Calculated properties

Task: estimate the PET-MAD-S 1.6 (machine-learned potential) result for insoluble anhydrite (CaO4S) (-4.5% isotropic strain within the (010) plane).
Answer: E(ε) − E(0) 27.96 meV atom⁻¹ and direction-averaged in-plane stress σip (positive for tension) -8.567 GPa

Task: estimate the GFN1-xTB (tight binding) result for ordered Si0.5Ge0.5 (space group P-6m2, No. 187) (+3.6% isotropic strain within the (0001) plane).
Answer: E(ε) − E(0) 27.42 meV atom⁻¹ and direction-averaged in-plane stress σip (positive for tension) 4.852 GPa

Q: What does revPBE+D3(BJ) give for rutile O2Sn (+3% biaxial strain parallel to (001), zero out-of-plane strain)?
A: The E(ε) − E(0) is 21.27 meV atom⁻¹ and the direction-averaged in-plane stress σip (positive for tension) is 8.125 GPa.

Q: What does r2SCAN give for Mg2Sb2Sr (space group P-3m1, No. 164) (-1% isotropic strain within the (0001) plane)?
A: The E(ε) − E(0) is 1.944 meV atom⁻¹ and the direction-averaged in-plane stress σip (positive for tension) is -1.009 GPa.

Task: estimate the LDA result for Al3BN2P2 (space group P-4m2, No. 115) (uniaxial strain ∥ [001]: +2.4%, transverse dimensions constant).
Answer: E(ε) − E(0) 4.882 meV atom⁻¹ and stress along the uniaxial loading direction (positive for tension) 5.248 GPa

Task: estimate the revPBE result for 2H-SiC (space group P63mc) (+1.2% uniaxial strain along [0001]).
Answer: E(ε) − E(0) 2.370 meV atom⁻¹ and stress along the uniaxial loading direction (positive for tension) 5.972 GPa

Task: estimate the PET-OMat-S (machine-learned potential) result for ordered Mg0.5Zn0.5O (space group R3m, No. 160) (uniaxial strain ∥ [11-20]: +2.25%, transverse dimensions constant).
Answer: E(ε) − E(0) 3.851 meV atom⁻¹ and stress along the uniaxial loading direction (positive for tension) 4.404 GPa

Q: What does PBEsol+D3(BJ) give for BeCdSSe (space group P3m1, No. 156) (-3.6% isotropic strain within the (0001) plane)?
A: The E(ε) − E(0) is 20.06 meV atom⁻¹ and the direction-averaged in-plane stress σip (positive for tension) is -4.633 GPa.

Q: What does LDA give for ordered AlP0.5As0.5 (space group P3m1, No. 156) (+1.2% isotropic strain within the (0001) plane)?
A: The E(ε) − E(0) is 3.339 meV atom⁻¹ and the direction-averaged in-plane stress σip (positive for tension) is 2.106 GPa.

Q: What does PW91 give for a free-standing 2D crystal of InTe (-1% in-plane biaxial strain)?
A: The E(ε) − E(0) is 1.949 meV atom⁻¹ and the avg. in-plane σ2D (tension > 0) is -0.559 N/m.

Q: What does PET-MAD-S 1.6 (machine-learned potential) give for bcc V (-1% isotropic strain within the (001) plane)?
A: The E(ε) − E(0) is 1.545 meV atom⁻¹ and the direction-averaged in-plane stress σip (positive for tension) is -1.827 GPa.

Q: What does PBEsol give for antifluorite Rb2S (space group Fm-3m, No. 225) (-1.2% isotropic strain within the (110) plane)?
A: The E(ε) − E(0) is 1.354 meV atom⁻¹ and the direction-averaged in-plane stress σip (positive for tension) is -0.366 GPa.

Task: estimate the PET-MAD-S 1.6 (machine-learned potential) result for ZrNiAl-type HfPRu (-3% biaxial strain parallel to (11-20), zero out-of-plane strain).
Answer: E(ε) − E(0) 40.59 meV atom⁻¹ and direction-averaged in-plane stress σip (positive for tension) -15.82 GPa

Task: estimate the revPBE result for MgS2SeZn2 (space group P3m1, No. 156) (+3% biaxial strain parallel to (0001), zero out-of-plane strain).
Answer: E(ε) − E(0) 15.95 meV atom⁻¹ and direction-averaged in-plane stress σip (positive for tension) 3.540 GPa

Q: What does PET-MAD-S 1.6 (machine-learned potential) give for B2NP (space group P-4m2, No. 115) (uniaxial strain ∥ [001]: +4.5%, transverse dimensions constant)?
A: The E(ε) − E(0) is 26.32 meV atom⁻¹ and the stress along the uniaxial loading direction (positive for tension) is 20.98 GPa.

Task: estimate the Stillinger-Weber (force field) result for a free-standing 2D crystal of ordered MoSe0.5S1.5 (+0.8% in-plane biaxial strain).
Answer: E(ε) − E(0) 1.474 meV atom⁻¹ and avg. in-plane σ2D (tension > 0) 0.996 N/m

Q: What does PET-OMat-S (machine-learned potential) give for cubic Mg2Si (uniaxial strain ∥ [001]: +3%, transverse dimensions constant)?
A: The E(ε) − E(0) is 7.205 meV atom⁻¹ and the stress along the uniaxial loading direction (positive for tension) is 3.332 GPa.

Q: What does PBEsol give for InP (under uniaxial strain of -0.75% in the [001] direction)?
A: The E(ε) − E(0) is 0.257 meV atom⁻¹ and the stress along the uniaxial loading direction (positive for tension) is -0.418 GPa.

Task: estimate the PET-OMAD-S+D3(BJ) (machine-learned potential) result for ordered Ge0.5Si0.5C (space group R3m, No. 160) (+3% isotropic strain within the (0001) plane).
Answer: E(ε) − E(0) 30.61 meV atom⁻¹ and direction-averaged in-plane stress σip (positive for tension) 13.20 GPa

Task: estimate the EAM (force field) result for Al (+1.5% isotropic strain within the (001) plane).
Answer: E(ε) − E(0) 2.520 meV atom⁻¹ and direction-averaged in-plane stress σip (positive for tension) 1.618 GPa

Q: What does PBEsol give for B2 AuLu (+3% isotropic strain within the (001) plane) (remark: doubtful)?
A: The E(ε) − E(0) is 17.58 meV atom⁻¹.

Q: What does PBE give for alpha-GeTe (space group R3m) (-1% biaxial strain in the (0001) plane)?
A: The E(ε) − E(0) is 1.740 meV atom⁻¹ and the direction-averaged in-plane stress σip (positive for tension) is -0.909 GPa.

Task: estimate the r2SCAN result for fluorite-type F2Hg (under uniaxial strain of -2.4% in the [111] direction).
Answer: E(ε) − E(0) 0.904 meV atom⁻¹ and stress along the uniaxial loading direction (positive for tension) -0.822 GPa

Q: What does SevenNet-0 (machine-learned potential) give for IrO2 (space group P42/mnm, No. 136) (-2.4% isotropic strain within the (001) plane)?
A: The E(ε) − E(0) is 9.169 meV atom⁻¹ and the direction-averaged in-plane stress σip (positive for tension) is -5.832 GPa.

Q: What does PBE give for rhombohedral Al4C3 (space group R-3m) (+2% uniaxial strain along [0001], other dimensions held)?
A: The E(ε) − E(0) is 4.837 meV atom⁻¹ and the stress along the uniaxial loading direction (positive for tension) is 6.634 GPa.

Task: estimate the PBEsol result for hcp Zn (space group P63/mmc, No. 194) (+4.5% biaxial strain parallel to (11-20), zero out-of-plane strain) (remark: doubtful).
Answer: E(ε) − E(0) 32.28 meV atom⁻¹

Task: estimate the MEAM (force field) result for NTi (uniaxial strain ∥ [111]: +2%, transverse dimensions constant).
Answer: E(ε) − E(0) 6.464 meV atom⁻¹ and stress along the uniaxial loading direction (positive for tension) 10.64 GPa

Task: estimate the rigid-ion Morse (force field) result for Ba2SrSn3O9 (space group P4/mmm) (+3% biaxial strain in the (001) plane).
Answer: E(ε) − E(0) 21.21 meV atom⁻¹ and direction-averaged in-plane stress σip (positive for tension) 7.711 GPa

Q: What does PBE give for wurtzite BeO (space group P63mc) (-1.5% biaxial strain in the (0001) plane)?
A: The E(ε) − E(0) is 5.761 meV atom⁻¹ and the direction-averaged in-plane stress σip (positive for tension) is -8.278 GPa.

Task: estimate the PBE result for 4H hexagonal Ag (-1.5% isotropic strain within the (0001) plane) (remark: doubtful).
Answer: E(ε) − E(0) 4.180 meV atom⁻¹

Task: estimate the TPSS result for MgBe2N2 (space group P-3m1) (+0.5% uniaxial strain along [0001]).
Answer: E(ε) − E(0) 0.212 meV atom⁻¹ and stress along the uniaxial loading direction (positive for tension) 1.903 GPa

Q: What does PET-OMat-S (machine-learned potential) give for GaAlN2 (space group P3m1) (+1.2% biaxial strain in the (0001) plane)?
A: The E(ε) − E(0) is 4.187 meV atom⁻¹ and the direction-averaged in-plane stress σip (positive for tension) is 4.881 GPa.